DFT results

NbSiC2 (No. 156); r2SCAN; cell volume (Z = 3): 146.5 Å³
Ba3BiO3Br3 (No. 62); r²SCAN+rVV10; unit cell volume: 1090 Å³; number of formula units Z: 4